First-principles data

Within SevenNet-0 (machine-learned potential), strontium ruthenium oxide (Sr$_{3}$RuO$_{5}$) (No. 71) is found to have a shear modulus (Hill average) of 36.55 GPa, a Young's modulus (Hill average) of 99.45 GPa, a highest zone-centre vibration of the computed cell of 605.4 cm⁻¹, a Poisson's ratio (Hill average) of 0.361, a longitudinal speed of sound in a polycrystal of 5.547 km/s and a transverse speed of sound in a polycrystal of 2.590 km/s. Within rev-vdW-DF2, zirconium platinum selenide (ZrPt$_{2}$Se$_{6}$) (No. 12) (ε$_{biax}$ = +2.4% in the (001) plane) is found to have an energy relative to the unstrained cell of 5.624 meV/atom and a mean in-plane stress, positive in tension of 1.669 GPa. Within DFT (r2SCAN), Mg$_{3}$Au$_{2}$In intermetallic (No. 26) is found to have a states at Fermi level with spin-orbit coupling of 0.27 per eV per atom. Within DFT (r2SCAN), a (101) slab of lanthanum copper manganese selenide (LaCuMnSe$_{3}$) (No. 11) (terminated by Se over Mn, from the bulk band edges) is found to have a surface ionization energy of 5.45 eV. Within r²SCAN+U, rubidium cerium niobium oxide (Rb$_{3}$CeNb$_{2}$O$_{8}$) (No. 164) is found to have a field gradient Vzz (Nb) of -4.23 ×10²¹ V/m², a field gradient's asymmetry (Nb) of 0.00, a quadrupole coupling size (Nb) of 32.7 MHz and a highest NQR line (Nb) of 5.45 MHz. Cm3ReN6 (Cmc21) was studied in DFT (r2SCAN), where its formation energy with spin-orbit coupling equals -1.012 eV/atom and its states at Fermi level with spin-orbit coupling equals 0.39 per eV per atom. ThCu$_{2}$Al$_{3}$ intermetallic (No. 191) was studied in DFT (r2SCAN), where its volume equals 17.1 Å³/atom. CsAsF$_{4}$ (No. 4) was studied in DFT (r2SCAN), where its quadrupole coupling size (As) equals 177 MHz and its highest NQR line (As) equals 89.0 MHz. Within r²SCAN+rVV10 shifted to the HSE06 gap, thallium protactinium chloride (TlPaCl$_{6}$) (No. 12) is found to have a refractive index at 589 nm (along b) of 1.92, a refractive index at 589 nm (at 4° from c) of 1.94 and a refractive index at 589 nm (nearly perpendicular to the bc plane) of 1.95. Within MS2, BaCaPb (Pnma) (remark: doubtful: it includes the strain energy of another functional's geometry) is found to have an energy of formation of -0.61 eV/atom. Within r²SCAN shifted to the HSE06 gap, thallium rhodium fluoride (TlRhF$_{4}$) (No. 15) is found to have a refractive index at long wavelengths of 1.98, an electronic permittivity of 3.93, a refractive index at 589 nm of 2.08, a birefringence at long wavelengths of 0.123, a birefringence at 589 nm of 0.192 and a Abbe number of 9.4. LaNb$_{2}$Al$_{4}$ intermetallic (No. 139) was studied in HISS+SOC, where its density of states within about 0.2 eV of the Fermi level equals 0.504 states/eV per atom. Within r²SCAN+rVV10, osmium fluoride (OsF$_{7}$) (No. 2) is found to have an energy above hull of 0.0 meV/atom, a cohesive energy of 3.59 eV/atom, a density of 5.25 g/cm³ and a formation energy with spin-orbit coupling of -1.739 eV/atom. Within DFT (r2SCAN), Cs$_{2}$MoO$_{2}$F$_{4}$ (No. 36) is found to have an energy of formation of -2.81 eV/atom. Within DFT (r2SCAN), a-In$_{2}$O$_{3}$–ZnO–Al$_{2}$O$_{3}$ (27.5 mol% In$_{2}$O$_{3}$, 55.1 mol% ZnO, 17.4 mol% Al$_{2}$O$_{3}$) (remark: a learned potential made the glass) is found to have a static dielectric constant of 13.502. Within DFT (r2SCAN), Sc4ZrN4 (I4/m) is found to have an energy of formation of -1.89 eV/atom.